compound; symmetry; case; theory; remark; result
Nb4CrN5; I4/m; (1 0 0) surface plane, film 6.9 angstroms in thickness; hybrid DFT (HSE06); doubtful: it includes the strain energy of another functional's geometry; surface energy per unit area 1.5 J m⁻²
NiCoO2; R-3m; at the lattice parameters of PtCoO2; CHGNet 0.3.0 (machine-learned potential); without LO-TO splitting; ω_max(Γ) 496 cm^-1
K3In2RhO6; C2/m; -; hybrid DFT (HSE06); -; "computed smallest valence-to-conduction band separation at the same k-point 3.52 eV; computed band-gap energy (incl. SOC) 3.30 eV"
C8H4N2; P2_1/c; pressurized to 1.5 GPa; HSE06+D3; -; computed minimum vertical band gap 4.063 eV
WV2TaC4; R3m; -; DFT (PBEsol); -; lowest Γ-point phonon frequency excluding acoustic modes (imaginary reported as negative) 74.46 cm^-1
Mg2GeS4; Pnma; -; DFT (r2SCAN); -; average electron effective mass 0.63 m₀
Bi4FeS7; C2/m; -; DFT (r2SCAN); -; "principal component of the electric field gradient at the iron site 10.5 ×10²¹ V/m²; EFG asymmetry parameter η at the Fe site 0.02"
Sc3Cu4Zn2; C2/m; -; DFT (r2SCAN); -; "ratio of absorption cross-section to particle volume for a small sphere suspended in water at wavelengths of 400 to 700 nm 24 μm²/μm³; ratio of absorption cross-section to particle volume for a small sphere suspended in water at wavelengths of 700 to 1350 nm 4.3 μm²/μm³"
RbInUBr6; P-31c; -; r²SCAN+U; -; "hull distance 65 meV per atom; volumetric mass density 3.99 g/cm^3"
AgMn3O8; C2/m; -; r²SCAN+U; -; "spontaneous magnetization 0.47 T; spin polarization at the Fermi level 100 %"
Mg6GaSi2; Immm; -; DFT (r2SCAN); -; "ratio of absorption cross-section to particle volume for a small sphere suspended in water at wavelengths of 400 to 700 nm 10 μm²/μm³; ratio of absorption cross-section to particle volume for a small sphere suspended in water at wavelengths of 700 to 1350 nm 3.6 μm²/μm³"
Sr2Ti2O5; Imma; (010) surface, ending in O over Sr; DFT (r2SCAN); -; work function 1.0 eV
PdPt7Bi2P2; I4/mmm; -; DFT (r2SCAN); -; "plasma energy 4.17 eV; Fermi velocity vF (rms) 4.74 ×10⁵ m/s; interconnect figure of merit ρλ 15.4 ×10⁻¹⁶ Ω m²; plasma frequency along the direction where it is lowest 2.87 eV; plasma frequency along the direction where it is highest 4.68 eV; ρ × λ (best axis) 12.8 ×10⁻¹⁶ Ω m²"
B1 MgO; -; Sc_Mg-Na_Mg complex; DFT (r2SCAN); -; binding energy of the complex (Na_Mg⁻¹ + Sc_Mg⁺¹ → (Na_Mg-Sc_Mg)⁰, > 0 is attractive) 0.52 eV
AgCrF6; P-1; -; r²SCAN+U; -; "hull distance 0.0 meV per atom; volumetric mass density 4.41 g/cm^3"
MnSn2F6; C2/c; -; r²SCAN+U+rVV10; -; Mn magnetic moment 4.18 μ_B
TlBiS2; R-3m; -; HSE06+SOC; -; "intrinsic σ/τ along the a axis at 300 K 0.0028 ×10¹⁸ per Ω m s; intrinsic σ/τ along the a axis at 600 K 0.11 ×10¹⁸ per Ω m s; intrinsic σ/τ along the a axis at 900 K 0.56 ×10¹⁸ per Ω m s; σc/τ (undoped, 300 K) 0.0019 ×10¹⁸ per Ω m s; σc/τ (undoped, 600 K) 0.071 ×10¹⁸ per Ω m s; σc/τ (undoped, 900 K) 0.37 ×10¹⁸ per Ω m s"
Li2Ba2PtO6; R-3m; -; hybrid DFT (HSE06); -; computed band gap 0.8 eV
Bi2NiPtO6; R3; at 600 K; r²SCAN+U; -; "lattice thermal conductivity along the a axis 2.4 W/(m K); b-axis lattice thermal conductivity 2.4 W/(m K); lattice part of the thermal conductivity along c 2.7 W/(m K)"
FrRbAg2Te2; P-3m1; -; r²SCAN+rVV10; -; VB1–VB2 splitting 0.00 eV
amorphous Sn0.52Si0.26Zn0.22Ox; -; -; r²SCAN+rVV10; a learned potential made the glass; "ε∞ 3.57; static dielectric constant κ 11.6"
TbFe2Si2; I4/mmm; (1 0 1) surface plane, Tb termination above Fe and, on the other side, Fe termination above Si; DFT (r2SCAN); -; "averaged surface energy E_surf 1.97 J m⁻²; average isotropic surface stress (positive = tensile) -0.2 N/m"
ludwigite-type Ni2CrO2(BO3); -; -; r²SCAN+U and HSE06; -; highest polar LO phonon frequency 1357 cm^-1
PdCuAg; C2/m; -; DFT (r2SCAN); -; "plasma energy 6.62 eV; Fermi velocity vF (rms) 9.21 ×10⁵ m/s; interconnect figure of merit ρλ 10.6 ×10⁻¹⁶ Ω m²; plasma frequency along the direction where it is lowest 6.47 eV; plasma frequency along the direction where it is highest 6.70 eV; ρ × λ (best axis) 10.1 ×10⁻¹⁶ Ω m²"
LiCu2Ge; Fm-3m; -; DFT (r2SCAN); -; "Fermi-level DOS projected onto Cu 3d orbitals (per eV per Cu atom) 0.11; Fermi-level DOS projected onto Ge 4s orbitals (per eV per Ge atom) 0.043; Fermi-level DOS projected onto Ge 4p orbitals (per eV per Ge atom) 0.47"
Ca3LaH8; Pm-3m; (1 1 1) surface plane; DFT (r2SCAN); -; work function 2.8 eV
Mg3PdBi; P2_1/m; -; DFT (r2SCAN); -; "principal component of the electric field gradient at the palladium site -2.70 ×10²¹ V/m²; EFG asymmetry parameter η at the Pd site 0.48; magnitude of the Pd quadrupole coupling constant 43.1 MHz; maximum palladium nuclear quadrupole resonance (NQR) frequency 12.4 MHz; principal component of the electric field gradient at the bismuth site 40.3 ×10²¹ V/m²; EFG asymmetry parameter η at the Bi site 0.50"
Y2O2(SO4); C2/c; -; DFT (r2SCAN); -; highest polar LO phonon frequency 1240 cm^-1
SrMgZnSi2; P4/nmm; -; DFT (PBEsol); -; "mean density of states in a window of roughly ±0.4 eV centred on EF 0.252 states/eV per atom; energy relative to the ordered I-4m2 structure -15.50 meV per atom"
CdPb3SSe3; Imm2; ordered Imm2 structure with 50% unlike-atom pairs; DFT (r2SCAN); -; atomic volume 28 Å3/atom
VF2; P-3m1; scheme: MBD-FI, parts: layers; HSE06+TS (on r²SCAN+U+rVV10's structures, with its gain from restacking); -; HSE06+TS exfoliation energy 34.9 meV/Å^2
Ti2InAl3; Cmmm; -; DFT (PBEsol); -; room-temperature resistivity 17 μΩ-cm